First-principles data

[r2SCAN] Nb2Mn3Ir (C2/m): states at the Fermi level per eV per atom of its element (Nb 4d) = 1.23, states at the Fermi level per eV per atom of its element (Mn 3d) = 0.63, states at the Fermi level per eV per atom of its element (Ir 5d) = 0.38
[r2SCAN+rVV10 shifted to the HSE06 gap] C5H7CdCl2NO2 (P212121): onset of direct absorption at 1 per μm = 4.64 eV, calculated onset above band gap = 0.05 eV, onset of direct absorption at 10 per μm = 4.73 eV, direct absorption at 589 nm = 0.00 per μm, efficiency of an ideal solar cell 0.5 μm thick by direct absorption = 0.0 %
[r2SCAN+U+rVV10] cesium hexachloromolybdate(IV) (Fm-3m): vibrational free energy (50 K) = 25 meV/atom, vibrational free energy (100 K) = 19 meV/atom, vibrational free energy (200 K) = -7 meV/atom, vibrational free energy (298 K) = -43 meV/atom, vibrational free energy (600 K) = -199 meV/atom, vibrational free energy (1000 K) = -464 meV/atom
[r2SCAN shifted to the HSE06 gap] PbMgSi2O6 (C2/c): refractive index at long wavelengths = 1.84, electronic permittivity = 3.39, refractive index at 589 nm = 1.87, birefringence at long wavelengths = 0.055, birefringence at 589 nm = 0.060, Abbe number = 41